Simulation summary

r2SCAN gives Ca4PtAu2Pb (space group P4/mmm) a total spin moment of 0.00 μB per formula unit.
r2SCAN predicts that tetragonal Cu2CdGeTe4 (space group I-42m) has a total magnetic moment of 0.00 μB per formula unit.
revPBE gives rhombohedral Hf2VWMn4 (space group R-3m) (remark: another spin order may be lower) a total spin moment of 0.53 μB/formula unit.
r2SCAN+rVV10 gives Ti2N2BrF (space group P-1) a total magnetization of 0.00 μB per formula unit.
r2SCAN predicts that trigonal LaAgHf2N4 (space group P-3m1) has a total magnetization of 0.00 μB per formula unit.
r2SCAN+rVV10 predicts that Mo2Cl3F3 (space group Cmcm) has a total spin moment of 0.00 μB/formula unit.
r2SCAN predicts that tetragonal LaZr2RuSb (space group P4/nmm) (remark: the magnetic order is undecided) has a magnetic moment per formula unit of 0.00 μB.
r2SCAN predicts that rhombohedral Zr2Co15Ni2 (space group R-3m) has a total magnetization of 25.37 μB per formula unit.
PBEsol gives tetragonal MgMnNi2C (space group P4/mmm) (remark: not the ground state) a total magnetic moment of 1.36 μB/formula unit.
r2SCAN predicts that Fe2Mn2O7 (space group Fdd2) has a magnetic moment of 0.00 μB per formula unit.
r2SCAN+rVV10 gives tetragonal CuAl3As2Se2 (space group P-4m2) a magnetic moment of 0.00 μB per formula unit.
r2SCAN gives orthorhombic tungsten monoboride a total magnetic moment of 0.00 μB per formula unit.
r2SCAN+rVV10 predicts that monoclinic (PH4)(PF3)2(PO2F2) (space group C2) has a total magnetization of 0.00 μB per formula unit.
r2SCAN predicts that orthorhombic YRhO3 (space group Cmcm) has a magnetic moment of 0.00 μB/formula unit.
r2SCAN predicts that ScReGe2 (space group Pbam) has a magnetic moment per formula unit of 0.00 μB.
r2SCAN+rVV10 gives monoclinic Li4Ag2Sn (space group C2/m) a magnetic moment of 0.00 μB per formula unit.
PBEsol+SOC predicts that M-type GdTaO4 (space group C2/c) (remark: other calculations of this phase find no net moment) has a total spin moment per formula unit of 6.95 μB.
r2SCAN+rVV10 predicts that monoclinic Tm13Te20 (space group P2/m) (remark: 4f moments left out) has a net moment per formula unit of 0.00 μB.
r2SCAN predicts that Ba2La2Rh7 (space group P-3m1) has a net moment per formula unit of 0.00 μB.
r2SCAN+rVV10 gives monoclinic Tb4FeCr3O12 (space group P21/c) (remark: 4f moments left out) a magnetic moment per formula unit of 0.00 μB.
r2SCAN predicts that Ta14NbV (space group Cmmm) has a total magnetic moment per formula unit of 0.00 μB.
r2SCAN+U predicts that monoclinic HoCrO4Br (space group C2/m) (remark: 4f moments left out) has a magnetic moment of 0.00 μB/formula unit.
r2SCAN+rVV10 predicts that triclinic Zn4GaAl5Se12 (space group P1) has a magnetic moment of 0.00 μB per formula unit.
r2SCAN+D4 predicts that CPNCl2 (space group Pnma) has a net moment of 0.00 μB/formula unit.